Computed values

| formula | symmetry | case | functional | Seebeck coefficient α for a doping density of 1e+18/cm³ at 600 K [uV/K] | Seebeck coefficient α for a doping density of 1e+19/cm³ at 600 K [uV/K] | Seebeck coefficient α for a doping density of 1e+20/cm³ at 600 K [uV/K] | Seebeck coefficient α for a doping density of 1e+21/cm³ at 600 K [uV/K] |
|---|---|---|---|---|---|---|---|
| tetragonal Sr₂YTaO₆ (strontium yttrium tantalate) | I4/m | conduction-band electrons | r2SCAN + spin-orbit coupling | -689 | -492 | -300 | -126 |